cobalt carbonate (space group #167) by r2SCAN+U -> effective mass of electrons 3.20 mₑ
Cr3Fe3SiAs2 (space group #189) by r²SCAN (remark: metallic, and in good metals electrons carry most of the heat) -> Pugh's ductility index (B/G) 1.71, vl 5.54 km/s, transverse sound velocity 3.18 km/s, mean sound speed 3.53 km/s, Debye temperature 444 K, glass limit of κ_lat 1.2 W/mK